| formula | space group | case | functional | result |
|---|---|---|---|---|
| Cu₃InSb₂ | I4/mmm, #139 | - | DFT (r2SCAN) | density 7.762 g/cm^3; mean distance to the closest neighbouring atom 2.618 Å; lattice parameter along the a axis 3.712 Å; length of lattice vector c 17.05 Å; ⟨d_NN⟩ (Cu site, 6-fold coordination) 2.737 Å |
| BeZnS2 | P-4m2 | +3% biaxial strain in the (001) plane, other dimensions held | DFT (PBEsol) | strain-induced change in total energy 15.63 meV atom⁻¹; average in-plane stress (tensile positive) 5.129 GPa |